First-principles data

We ran r2SCAN+rVV10 on AgC2F6O6S2 (#2) and found that its hull distance is 174 meV atom⁻¹, its cohesive energy Ec is 4.16 eV per atom and its density is 3.02 g/cm3.
We ran r2SCAN+rVV10 on C13H13ClN4O (P-1) and found that its hull distance is 241 meV atom⁻¹, its cohesive energy Ec is 4.92 eV per atom and its density is 1.52 g/cm3.
When Co(NH3)3(CN)3 (R-3) is calculated with r2SCAN+rVV10, the hull distance is 64 meV atom⁻¹, the cohesive energy Ec is 4.29 eV per atom and the density is 1.77 g/cm3.
When Cl3I4Sc3Se (#156) is calculated with r2SCAN+rVV10, the hull distance is 43 meV atom⁻¹, the cohesive energy Ec is 4.15 eV per atom, the density is 3.90 g/cm3 and the formation energy per atom including spin-orbit coupling is -1.857 eV per atom.